Computed values

crystal & symmetry & theory & superconducting T$_c$ within the isotropic approximation to Eliashberg theory [K] & experiment \\
\hline
anti-CdI2-type Ta$_2$C & - & isotropic Eliashberg theory in r2SCAN & 0.0 & superconducting temperature 3.2 K \\
tetragonal InTcTi$_2$ & P4/mmm & isotropic Eliashberg theory in r2SCAN & 0.0 & - \\